| Compound | Symmetry | Method | Result |
|---|---|---|---|
| Li3AlF6 | Pna2_1 | r2SCAN meta-GGA | F_vib(50 K) 65 meV per atom; F_vib(100 K) 64 meV per atom; F_vib(200 K) 56 meV per atom; F_vib(298 K) 42 meV per atom; F_vib(600 K) -41 meV per atom; F_vib(1000 K) -206 meV per atom |
| PSe | C2/m | r2SCAN+rVV10 | F_vib(50 K) 38 meV per atom; F_vib(100 K) 33 meV per atom; F_vib(200 K) 12 meV per atom; F_vib(600 K) -153 meV per atom; F_vib(1000 K) -390 meV per atom |
| Ca5Ge3H | I4/mcm | r2SCAN meta-GGA | F_vib(50 K) 41 meV per atom; F_vib(100 K) 37 meV per atom; F_vib(200 K) 18 meV per atom; F_vib(298 K) -11 meV per atom; F_vib(600 K) -140 meV per atom; F_vib(1000 K) -369 meV per atom |
| Ac2O2Se | P-3m1 | r2SCAN meta-GGA | F_vib(50 K) 36 meV per atom; F_vib(100 K) 32 meV per atom; F_vib(200 K) 14 meV per atom; F_vib(298 K) -15 meV per atom; F_vib(600 K) -144 meV per atom; F_vib(1000 K) -374 meV per atom |
| K2Li14Zr3O14 | Immm | r2SCAN meta-GGA | F_vib(50 K) 73 meV per atom; F_vib(100 K) 71 meV per atom; F_vib(200 K) 65 meV per atom; F_vib(298 K) 51 meV per atom; F_vib(600 K) -25 meV per atom; F_vib(1000 K) -181 meV per atom |
| Tl2CdSnTe4 | I-42m | r2SCAN+rVV10 | F_vib(50 K) 12 meV per atom; F_vib(100 K) 1 meV per atom; F_vib(200 K) -38 meV per atom; F_vib(298 K) -88 meV per atom; F_vib(600 K) -286 meV per atom; F_vib(1000 K) -609 meV per atom |
| lanarkite-type Pb2MoO5 | - | r2SCAN meta-GGA | F_vib(50 K) 54 meV per atom; F_vib(100 K) 49 meV per atom; F_vib(200 K) 31 meV per atom; F_vib(298 K) 3 meV per atom; F_vib(600 K) -118 meV per atom; F_vib(1000 K) -335 meV per atom |
| half-Heusler TiPtSn | F-43m | r2SCAN meta-GGA | F_vib(50 K) 31 meV per atom; F_vib(100 K) 27 meV per atom; F_vib(200 K) 9 meV per atom; F_vib(298 K) -20 meV per atom; F_vib(600 K) -153 meV per atom; F_vib(1000 K) -388 meV per atom |
| LiGaAs2O7 | C2 | r2SCAN meta-GGA | F_vib(50 K) 77 meV per atom; F_vib(100 K) 75 meV per atom; F_vib(200 K) 67 meV per atom; F_vib(298 K) 51 meV per atom; F_vib(600 K) -30 meV per atom; F_vib(1000 K) -192 meV per atom |
| Ba2SiTe2S2 | P21/m | r2SCAN+rVV10 | F_vib(50 K) 30 meV per atom; F_vib(100 K) 23 meV per atom; F_vib(200 K) -1 meV per atom; F_vib(298 K) -37 meV per atom; F_vib(600 K) -187 meV per atom; F_vib(1000 K) -446 meV per atom |
| HgCd4S5 | R3m | r2SCAN+rVV10 | F_vib(50 K) 30 meV per atom; F_vib(100 K) 23 meV per atom; F_vib(200 K) -1 meV per atom; F_vib(298 K) -36 meV per atom; F_vib(600 K) -186 meV per atom; F_vib(1000 K) -444 meV per atom |
| Cu2ZnSiSe2S2 | C2 | r2SCAN meta-GGA | F_vib(50 K) 37 meV per atom; F_vib(100 K) 34 meV per atom; F_vib(200 K) 16 meV per atom; F_vib(298 K) -12 meV per atom; F_vib(600 K) -138 meV per atom; F_vib(1000 K) -365 meV per atom |
| Rb2(H3PO4)(SeO4) | Pc | r2SCAN meta-GGA | F_vib(50 K) 115 meV per atom; F_vib(100 K) 112 meV per atom; F_vib(200 K) 100 meV per atom; F_vib(298 K) 81 meV per atom; F_vib(600 K) -6 meV per atom; F_vib(1000 K) -168 meV per atom |
| perovskite LaErO3 | - | r2SCAN meta-GGA | F_vib(50 K) 50 meV per atom; F_vib(100 K) 48 meV per atom; F_vib(200 K) 34 meV per atom; F_vib(298 K) 12 meV per atom; F_vib(600 K) -95 meV per atom; F_vib(1000 K) -295 meV per atom |
| Ir5Sn7 | I4mm | r2SCAN meta-GGA | F_vib(50 K) 24 meV per atom; F_vib(100 K) 18 meV per atom; F_vib(200 K) -5 meV per atom; F_vib(298 K) -40 meV per atom; F_vib(600 K) -192 meV per atom; F_vib(1000 K) -452 meV per atom |
| Ba2YF7 | P2_1/c | r2SCAN meta-GGA | F_vib(50 K) 39 meV per atom; F_vib(100 K) 36 meV per atom; F_vib(200 K) 21 meV per atom; F_vib(298 K) -5 meV per atom; F_vib(600 K) -124 meV per atom; F_vib(1000 K) -342 meV per atom |
| perovskite PrRhO3 | - | r2SCAN meta-GGA | F_vib(50 K) 61 meV per atom; F_vib(100 K) 59 meV per atom; F_vib(200 K) 50 meV per atom; F_vib(298 K) 32 meV per atom; F_vib(600 K) -59 meV per atom; F_vib(1000 K) -235 meV per atom |
| MgPTe3 | C2/m | r2SCAN+rVV10 | F_vib(50 K) 29 meV per atom; F_vib(100 K) 22 meV per atom; F_vib(200 K) -2 meV per atom; F_vib(298 K) -38 meV per atom; F_vib(600 K) -188 meV per atom; F_vib(1000 K) -448 meV per atom |
| TiRuSi | Pnma | r2SCAN meta-GGA | F_vib(50 K) 46 meV per atom; F_vib(100 K) 44 meV per atom; F_vib(200 K) 32 meV per atom; F_vib(298 K) 11 meV per atom; F_vib(600 K) -95 meV per atom; F_vib(1000 K) -294 meV per atom |
| TiO2(B) | C2/m | r2SCAN meta-GGA | F_vib(50 K) 73 meV per atom; F_vib(100 K) 72 meV per atom; F_vib(200 K) 66 meV per atom; F_vib(298 K) 52 meV per atom; F_vib(600 K) -24 meV per atom; F_vib(1000 K) -180 meV per atom |
| Ba3Nb2MoO9 | P-3m1 | r2SCAN+U | F_vib(50 K) 56 meV per atom; F_vib(100 K) 54 meV per atom; F_vib(200 K) 43 meV per atom; F_vib(298 K) 23 meV per atom; F_vib(600 K) -74 meV per atom; F_vib(1000 K) -261 meV per atom |
| Na4BaCl6 | Cmcm | r2SCAN+rVV10 | F_vib(50 K) 26 meV per atom; F_vib(100 K) 22 meV per atom; F_vib(200 K) 0.0 meV per atom; F_vib(298 K) -33 meV per atom; F_vib(600 K) -177 meV per atom; F_vib(1000 K) -427 meV per atom |
| Ba5P5I3 | C2/m | r2SCAN+rVV10 | F_vib(50 K) 23 meV per atom; F_vib(100 K) 16 meV per atom; F_vib(200 K) -12 meV per atom; F_vib(298 K) -52 meV per atom; F_vib(600 K) -216 meV per atom; F_vib(1000 K) -493 meV per atom |
| Y3CuSiSe7 | P6_3 | r2SCAN meta-GGA | F_vib(50 K) 29 meV per atom; F_vib(100 K) 25 meV per atom; F_vib(200 K) 3 meV per atom; F_vib(298 K) -29 meV per atom; F_vib(600 K) -170 meV per atom; F_vib(1000 K) -418 meV per atom |
| RbLiCrO4 | P31c | r2SCAN meta-GGA | F_vib(50 K) 69 meV per atom; F_vib(100 K) 66 meV per atom; F_vib(200 K) 52 meV per atom; F_vib(298 K) 31 meV per atom; F_vib(600 K) -71 meV per atom; F_vib(1000 K) -259 meV per atom |
| BiCoIrO6 | P42nm | r2SCAN+U | F_vib(50 K) 65 meV per atom; F_vib(100 K) 63 meV per atom; F_vib(200 K) 54 meV per atom; F_vib(298 K) 38 meV per atom; F_vib(600 K) -50 meV per atom; F_vib(1000 K) -221 meV per atom |
| MgAs2Te4 | R-3m | r2SCAN+rVV10 | F_vib(50 K) 20 meV per atom; F_vib(100 K) 13 meV per atom; F_vib(200 K) -15 meV per atom; F_vib(298 K) -54 meV per atom; F_vib(600 K) -219 meV per atom; F_vib(1000 K) -498 meV per atom |
| Hf3Zn3C | Fd-3m | r2SCAN meta-GGA | F_vib(50 K) 36 meV per atom; F_vib(100 K) 33 meV per atom; F_vib(200 K) 14 meV per atom; F_vib(298 K) -14 meV per atom; F_vib(600 K) -144 meV per atom; F_vib(1000 K) -374 meV per atom |
| NaCuSe | P4/nmm | r2SCAN meta-GGA | F_vib(50 K) 22 meV per atom; F_vib(100 K) 16 meV per atom; F_vib(200 K) -10 meV per atom; F_vib(298 K) -47 meV per atom; F_vib(600 K) -206 meV per atom; F_vib(1000 K) -476 meV per atom |
| double perovskite NaLa2IrO6 | - | r2SCAN meta-GGA | F_vib(50 K) 57 meV per atom; F_vib(100 K) 55 meV per atom; F_vib(200 K) 43 meV per atom; F_vib(298 K) 23 meV per atom; F_vib(600 K) -75 meV per atom; F_vib(1000 K) -262 meV per atom |
| BaGeP2 | I-42d | r2SCAN+rVV10 | F_vib(50 K) 34 meV per atom; F_vib(100 K) 30 meV per atom; F_vib(200 K) 10 meV per atom; F_vib(298 K) -20 meV per atom; F_vib(600 K) -154 meV per atom; F_vib(1000 K) -391 meV per atom |
| NiO2 | P6_3mc | r2SCAN+U+rVV10 | F_vib(50 K) 89 meV per atom; F_vib(100 K) 89 meV per atom; F_vib(200 K) 84 meV per atom; F_vib(298 K) 75 meV per atom; F_vib(600 K) 15 meV per atom; F_vib(1000 K) -117 meV per atom |